Calculated properties

PBEsol gives ZrSnTe$_{4}$ (space group P$\bar{4}$m2, #115) a unit cell volume (Z = 1) of 184.1 Å³ and a volume per atom of 30.68 Å³.
TM gives LuNbS₄ (space group I4₁/a, No. 88) a cell volume V (24 atoms) of 523.3 Å³ and a volume per atom of 21.80 Å³.
HSE06 gives kesterite Cu2ZnGeS4 (space group I-4) a volume of the conventional unit cell (Z = 2) of 302.7 Å³ and a volume per atom of 18.92 Å³.
r2SCAN gives Ca$_{2}$Cu$_{3}$GaSb (space group P6$_{3}$/mmc, #194) a unit-cell volume (14 atoms) of 293.9 Å³ and a volume per atom of 20.99 Å³.
r2SCAN predicts that Ag2InBO4 (space group I-4) has a unit-cell volume of 198.9 Å³ and a number of atoms in the cell of 16.
PBEsol gives Sr$_{3}$SeTe$_{2}$ (space group P$\bar{3}$m1, #164) a volume of the unit cell (Z = 1) of 203.0 Å³ and a volume per atom of 33.84 Å³.
r²SCAN+rVV10 gives Lu$_{3}$RhO$_{6}$ (space group R$\bar{3}$, #148) a cell volume V (hexagonal axes, 60 atoms) of 773.4 Å³.
r²SCAN-L predicts that ZrAgF$_{6}$ (space group Fm$\bar{3}$m, #225) has a volume of the conventional unit cell (Z = 4) of 599.9 Å³ and a volume per atom of 18.75 Å³.